compound, space group, system, theory, remark, thermoelectric power (TEP) at 300 K with doping of 1e+18 per cubic centimetre [uV/K], thermoelectric power (TEP) at 300 K with doping of 1e+19 per cubic centimetre [uV/K], thermoelectric power (TEP) at 300 K with doping of 1e+20 per cubic centimetre [uV/K], thermoelectric power (TEP) at 300 K with doping of 1e+21 per cubic centimetre [uV/K]
Bi₂O₄Pd, "P4/ncc, tetragonal", electrons in the conduction band, r2SCAN + spin-orbit coupling, "The undoped crystal's own electrons and holes change the coefficient by 10 μV/K or more up to 10¹⁹ per cm³ at 300 K, up to 10²⁰ at 600 K and up to 10²⁰ at 900 K, and the second set's often at heavier doping and lower temperature too. Those values, of which some even have their sign reversed, hang on the gap, and on giving electrons and holes the same relaxation time. r2SCAN usually makes a gap too narrow. HSE06 gives these bands a gap of 1.43 eV", -175, -312, -144, -40